Simulation summary

| formula | space group | functional | result |
|---|---|---|---|
| Ag2SnSe2S | Cmc21 | HSE06+D3 | volume of the conventional unit cell (Z = 4) 610.3 Å³ |
| Pd5ZnAs (palladium zinc arsenide) | P4/mmm | r²SCAN | conventional cell volume 107.6 Å³; number of formula units Z 1 |